First-principles data

- AuAlSiO₄ (I4̄): DFT-LDA calculated bandgap energy 0.66 eV